{"compound": "tetragonal Zn2NbTi9", "space_group": "P4/mmm, tetragonal", "method": "r²SCAN", "field gradient Vzz (Nb) [×10²¹ V/m²]": -5.60, "field gradient's asymmetry (Nb)": 0.00, "quadrupole coupling size (Nb) [MHz]": 43.3, "highest NQR line (Nb) [MHz]": 7.22, "field gradient Vzz (Zn) [×10²¹ V/m²]": 0.90, "field gradient's asymmetry (Zn)": 0.00}
{"compound": "SrYIrO6", "space_group": "P-31c", "method": "r²SCAN", "field gradient Vzz (O) [×10²¹ V/m²]": 6.19, "field gradient's asymmetry (O)": 0.43, "quadrupole coupling size (O) [MHz]": 3.83, "highest NQR line (O) [MHz]": 1.11}
{"compound": "orthorhombic MgTl2CsCl5", "space_group": "Immm, orthorhombic", "method": "r2SCAN+rVV10", "field gradient Vzz (Cs) [×10²¹ V/m²]": 5.42, "field gradient's asymmetry (Cs)": 0.26, "quadrupole coupling size (Cs) [MHz]": 0.450, "highest NQR line (Cs) [MHz]": 0.096, "field gradient Vzz (Tl) [×10²¹ V/m²]": -5.15, "field gradient's asymmetry (Tl)": 0.10}
{"compound": "K2Ag2SiS4", "space_group": "Fddd", "method": "r²SCAN", "field gradient Vzz (Si) [×10²¹ V/m²]": -0.42, "field gradient's asymmetry (Si)": 0.30, "field gradient Vzz (S) [×10²¹ V/m²]": 9.66, "field gradient's asymmetry (S)": 0.96, "quadrupole coupling size (S) [MHz]": 16.2, "highest NQR line (S) [MHz]": 9.27}
{"compound": "Y6SbS4", "space_group": "Cmcm", "method": "r²SCAN", "field gradient Vzz (Sb) [×10²¹ V/m²]": -14.1, "field gradient's asymmetry (Sb)": 0.68, "quadrupole coupling size (Sb) [MHz]": 185, "highest NQR line (Sb) [MHz]": 51.5}
{"compound": "cubic GaZn4Ag", "space_group": "F-43m, cubic", "method": "r²SCAN", "field gradient Vzz (Ag) [×10²¹ V/m²]": 0.00, "field gradient Vzz (Zn) [×10²¹ V/m²]": -4.02, "field gradient's asymmetry (Zn)": 0.00, "quadrupole coupling size (Zn) [MHz]": 11.9, "highest NQR line (Zn) [MHz]": 3.56, "field gradient Vzz (Ga) [×10²¹ V/m²]": 0.00}
{"compound": "rhombohedral SnCa2Br6", "space_group": "R-3m, rhombohedral", "method": "r2SCAN+rVV10", "field gradient Vzz (Ca) [×10²¹ V/m²]": 0.85, "field gradient's asymmetry (Ca)": 0.00, "quadrupole coupling size (Ca) [MHz]": 0.841, "highest NQR line (Ca) [MHz]": 0.180, "field gradient Vzz (Sn) [×10²¹ V/m²]": 1.43, "field gradient's asymmetry (Sn)": 0.00}
{"compound": "CaAl4Si2O10(OH)2", "space_group": "Cc", "method": "r²SCAN", "field gradient Vzz (Ca) [×10²¹ V/m²]": -0.84, "field gradient's asymmetry (Ca)": 0.72, "quadrupole coupling size (Ca) [MHz]": 0.829, "highest NQR line (Ca) [MHz]": 0.168}
{"compound": "rhombohedral Ti12Zr6O", "space_group": "R-3m, rhombohedral", "method": "r²SCAN", "field gradient Vzz (Zr) [×10²¹ V/m²]": 5.08, "field gradient's asymmetry (Zr)": 0.18, "quadrupole coupling size (Zr) [MHz]": 21.6, "highest NQR line (Zr) [MHz]": 6.44, "field gradient Vzz (O) [×10²¹ V/m²]": -0.06, "field gradient's asymmetry (O)": 0.00}
{"compound": "RaTiF6", "space_group": "R-3m", "method": "r²SCAN", "field gradient Vzz (F) [×10²¹ V/m²]": 4.70, "field gradient's asymmetry (F)": 0.58}
{"compound": "Pt2PdSb", "space_group": "P4/mmm", "method": "r²SCAN", "field gradient Vzz (Pd) [×10²¹ V/m²]": -10.8, "field gradient's asymmetry (Pd)": 0.00, "quadrupole coupling size (Pd) [MHz]": 173, "highest NQR line (Pd) [MHz]": 51.8, "field gradient Vzz (Sb) [×10²¹ V/m²]": -1.51, "field gradient's asymmetry (Sb)": 0.00}
{"compound": "tetragonal Mg4CsAsP2", "space_group": "P4/mmm, tetragonal", "method": "r2SCAN+rVV10", "field gradient Vzz (Cs) [×10²¹ V/m²]": -0.50, "field gradient's asymmetry (Cs)": 0.00, "quadrupole coupling size (Cs) [MHz]": 0.041, "highest NQR line (Cs) [MHz]": 0.009, "field gradient Vzz (Mg) [×10²¹ V/m²]": -2.36, "field gradient's asymmetry (Mg)": 0.23}
{"compound": "monoclinic TaAlCd2O6", "space_group": "P2_1/c, monoclinic", "method": "r²SCAN", "field gradient Vzz (Ta) [×10²¹ V/m²]": 4.22, "field gradient's asymmetry (Ta)": 0.18, "quadrupole coupling size (Ta) [MHz]": 324, "highest NQR line (Ta) [MHz]": 69.1}
{"compound": "HfNbSe4", "space_group": "P2/m", "method": "r2SCAN+rVV10", "field gradient Vzz (Hf) [×10²¹ V/m²]": -11.3, "field gradient's asymmetry (Hf)": 0.32, "quadrupole coupling size (Hf) [MHz]": 922, "highest NQR line (Hf) [MHz]": 195, "field gradient Vzz (Nb) [×10²¹ V/m²]": -5.74, "field gradient's asymmetry (Nb)": 0.32}
{"compound": "orthorhombic Ir6MnSc5", "space_group": "Immm, orthorhombic", "method": "r²SCAN", "field gradient Vzz (Mn) [×10²¹ V/m²]": 0.16, "quadrupole coupling size (Mn) [MHz]": 1.30, "highest NQR line (Mn) [MHz]": 0.376}
{"compound": "monoclinic Ni(HSeO3)2·4H2O", "space_group": "C2/c, monoclinic", "method": "r2SCAN+U+rVV10", "field gradient Vzz (Ni) [×10²¹ V/m²]": -2.41, "field gradient's asymmetry (Ni)": 0.69, "quadrupole coupling size (Ni) [MHz]": 9.43, "highest NQR line (Ni) [MHz]": 5.08, "field gradient Vzz (Se) [×10²¹ V/m²]": -36.2, "field gradient's asymmetry (Se)": 0.35}
{"compound": "hexagonal Zn3Au2CuSc3", "space_group": "P-62m, hexagonal", "method": "r²SCAN", "field gradient Vzz (Sc) [×10²¹ V/m²]": 1.57, "field gradient's asymmetry (Sc)": 0.60, "quadrupole coupling size (Sc) [MHz]": 8.36, "highest NQR line (Sc) [MHz]": 1.72, "field gradient Vzz (Cu) [×10²¹ V/m²]": 0.73, "field gradient's asymmetry (Cu)": 0.00}
{"compound": "C8H12Cl2N4Zn", "space_group": "P-1", "method": "r2SCAN+rVV10", "field gradient Vzz (Zn) [×10²¹ V/m²]": 5.12, "field gradient's asymmetry (Zn)": 0.34, "quadrupole coupling size (Zn) [MHz]": 15.1, "highest NQR line (Zn) [MHz]": 4.44}
{"compound": "orthorhombic In3Ag2Ca", "space_group": "Immm, orthorhombic", "method": "r²SCAN", "field gradient Vzz (Ca) [×10²¹ V/m²]": 1.38, "field gradient's asymmetry (Ca)": 0.03, "quadrupole coupling size (Ca) [MHz]": 1.36, "highest NQR line (Ca) [MHz]": 0.292}
{"compound": "monoclinic TiInTlF6", "space_group": "Cm, monoclinic", "method": "r2SCAN+U", "field gradient Vzz (Tl) [×10²¹ V/m²]": -3.10, "field gradient's asymmetry (Tl)": 0.15, "field gradient Vzz (In) [×10²¹ V/m²]": -6.83, "field gradient's asymmetry (In)": 0.11, "quadrupole coupling size (In) [MHz]": 127, "highest NQR line (In) [MHz]": 21.2}
{"compound": "orthorhombic Cd2BiKF8", "space_group": "Pmmm, orthorhombic", "method": "r²SCAN", "field gradient Vzz (K) [×10²¹ V/m²]": 2.00, "field gradient's asymmetry (K)": 0.11, "quadrupole coupling size (K) [MHz]": 2.92, "highest NQR line (K) [MHz]": 1.46, "field gradient Vzz (Bi) [×10²¹ V/m²]": 15.7, "field gradient's asymmetry (Bi)": 0.14}
{"compound": "trigonal Au2NbTi3C2", "space_group": "P3m1, trigonal", "method": "r²SCAN", "field gradient Vzz (Nb) [×10²¹ V/m²]": 5.52, "field gradient's asymmetry (Nb)": 0.00, "quadrupole coupling size (Nb) [MHz]": 42.7, "highest NQR line (Nb) [MHz]": 7.12}
{"compound": "MgAlO(PO4)", "space_group": "P21/c", "method": "r²SCAN", "field gradient Vzz (Mg) [×10²¹ V/m²]": 1.78, "field gradient's asymmetry (Mg)": 0.78, "quadrupole coupling size (Mg) [MHz]": 8.57, "highest NQR line (Mg) [MHz]": 2.35, "field gradient Vzz (Al) [×10²¹ V/m²]": 1.54, "field gradient's asymmetry (Al)": 0.57}
{"compound": "CaLa2In2", "space_group": "P4/mbm", "method": "r²SCAN", "field gradient Vzz (Ca) [×10²¹ V/m²]": 3.23, "field gradient's asymmetry (Ca)": 0.00, "quadrupole coupling size (Ca) [MHz]": 3.18, "highest NQR line (Ca) [MHz]": 0.682, "field gradient Vzz (La) [×10²¹ V/m²]": 10.7, "field gradient's asymmetry (La)": 0.39}